MnAl12 in Im-3
functional: r2SCAN
lowest Γ-point phonon frequency excluding acoustic modes (imaginary reported as negative): 172.7 cm^-1

dicesium oxalate in P21/c, No. 14
functional: r2SCAN
CBM effective mass: 4.10 m₀

Cd5S4Se in Imm2
functional: PBEsol
formation enthalpy: -0.63 eV atom⁻¹

CoPd3Ge4 (cobalt palladium germanide) in Pm, No. 6
functional: r2SCAN
density of states at the Fermi energy: 0.28 per eV per atom

C4H21NO6 in P21/m, No. 11, at p = 1 GPa
functional: rVV10
CBM effective mass: 0.87 m₀

SrIrGa2 intermetallic in Cmcm, No. 63
functional: r2SCAN
principal EFG component Vzz at the Sr site: -8.19 ×10²¹ V/m²
asymmetry parameter of the electric field gradient at Sr: 0.65
Sr quadrupolar coupling constant CQ (absolute value): 60.4 MHz
highest nuclear quadrupole resonance frequency of strontium: 9.71 MHz
principal EFG component Vzz at the Ga site: 9.46 ×10²¹ V/m²
asymmetry parameter of the electric field gradient at Ga: 0.03

Ir3Co intermetallic in Pmmm, No. 47, Co_Ir× (next to 2 Co and 10 Ir), 32-site supercell
functional: r2SCAN
electronic density of states near the Fermi level (within about 0.4 eV): 0.986 states/eV per atom
electron spin polarization in an energy window around EF: -12.37 %
total spin moment per cell: 18.57 μB
largest local magnetic moment (spin contribution): 1.994 μB

AgMgF4 in P21/c
functional: r2SCAN shifted to the HSE06 gap
n∞: 1.64
high-frequency dielectric constant: 2.69
refractive index n (λ = 589 nm): 1.71
static electronic birefringence: 0.095
optical birefringence at 589 nm: 0.114
Abbe number: 8.0

DyNiGa2 in Cmcm
functional: r2SCAN
density: 8.83 g/cm³
formation energy with respect to competing phases: -20 meV atom⁻¹
DOS(EF): 0.37 per eV per atom

BaCu2O2 in I41/amd, Ba vacancy, in the growth that favours it most
functional: r2SCAN with HSE06 band edges
remark: further charges may be stable
energy of defect formation with the Fermi level at the gap centre: -0.04 eV

LaIr2Ga3 intermetallic in Cmcm, No. 63
functional: r2SCAN
lanthanum 5d occupation number per atom: 2.1
centre of gravity of the occupied La 5d states with respect to the Fermi energy: -2.64 eV
lanthanum 4f occupation number per atom: 0.2
centre of gravity of the occupied La 4f states with respect to the Fermi energy: -1.81 eV
iridium 5d occupation number per atom: 8.0
centre of gravity of the occupied Ir 5d states with respect to the Fermi energy: -2.97 eV

F3O3V2 in P1, No. 1
functional: r2SCAN+U
conduction-band effective mass at 3° from [1−10]: 5.0 m₀
conduction-band effective mass at 8° from [11−1]: 9.1 m₀
conduction-band effective mass at 27° from [110]: 31 m₀